DFT results

Calculations on BeZnGe2As4 (I-42m) with r²SCAN+SOC (remark: The undoped crystal's own electrons and holes change the coefficient by 10 μV/K or more up to 10¹⁹ per cm³ at 300 K, up to 10²⁰ at 600 K and up to 10²⁰ at 900 K, and the second set's often at heavier doping and lower temperature too. Those values, of which some even have their sign reversed, hang on the gap, and on giving electrons and holes the same relaxation time. r2SCAN can close a real gap. HSE06 gives these bands a gap of 0.37 eV) yield an intrinsic a-axis conductivity per unit relaxation time (σ$_a$/τ) at T = 300 K of 0.70 ×10¹⁸ per Ω m s, an intrinsic a-axis conductivity per unit relaxation time (σ$_a$/τ) at T = 600 K of 2.4 ×10¹⁸ per Ω m s, an intrinsic a-axis conductivity per unit relaxation time (σ$_a$/τ) at T = 900 K of 5.2 ×10¹⁸ per Ω m s, a c-axis electrical conductivity per relaxation time σ/τ of the undoped material at 300 K of 0.56 ×10¹⁸ per Ω m s, a c-axis electrical conductivity per relaxation time σ/τ of the undoped material at 600 K of 2.0 ×10¹⁸ per Ω m s and a c-axis electrical conductivity per relaxation time σ/τ of the undoped material at 900 K of 4.3 ×10¹⁸ per Ω m s.